Simulation summary

Cd₅S₄Te in I4̄m2, no. 119 by PET-MAD-S 1.6 (machine-learned potential) → cell volume V (20 atoms) 542.2 Å³
AgPbN in P6₃mc, no. 186 by PET-OMat-S (machine-learned potential) → unit cell volume (Z = 2) 111.0 Å³
CeCoB₄ in Cmmm, no. 65 by PBE → conventional cell volume (Z = 4) 238.1 Å³
Nb₄PdPt₃Ge₄ in Pm, no. 6 by PET-OMat-S (machine-learned potential) → volume of the unit cell 195.2 Å³, number of atoms in the cell 12, volume per atom 16.27 Å³
CsIn2F7 in Cmmm by r2SCAN → unit cell volume (20 atoms) 317.0 Å³
Zr2V2CN3 in Cmmm by r2SCAN → unit-cell volume (16 atoms) 172.8 Å³, volume per atom 10.80 Å³
TaNbMnB₄ in Imm2, no. 44 by r2SCAN → unit cell volume 136.0 Å³, number of atoms in the cell 14
TiCuAl₂ in Fm3̄m, no. 225 by r2SCAN → unit cell volume 232.8 Å³, number of atoms in the cell 16
Mg₂Zn₂STe₃ in Cm, no. 8 by PBEsol → volume of the conventional unit cell 444.0 Å³, number of formula units Z 2, volume per atom 27.75 Å³
YHf3F15 in P-1 by r2SCAN → unit-cell volume (76 atoms) 989.5 Å³
TlBiS₂ in R3̄m, no. 166 by MACE-MPA-0 (machine-learned potential) → conventional cell volume (hexagonal axes) 336.7 Å³, number of atoms in the cell 12, volume per atom 28.06 Å³
Ga₄Al₂SbPAs₄ in C2, no. 5 by LDA → unit cell volume (24 atoms) 544.7 Å³
AmSe₂Cl₂ in C2/m, no. 12 by r2SCAN+rVV10 → cell volume (20 atoms) 610.8 Å³
Sc₂Mg₇ in P3̄1m, no. 162 by r2SCAN → volume of the conventional unit cell 209.4 Å³, number of formula units Z 1, volume per atom 23.27 Å³
InCdCrBr6 in P312 by SevenNet-l3i5 (machine-learned potential) → volume of the unit cell 296.9 Å³, number of formula units Z 1
KHCO2 in Cmcm by r2SCAN → cell volume 273.8 Å³, number of formula units Z 4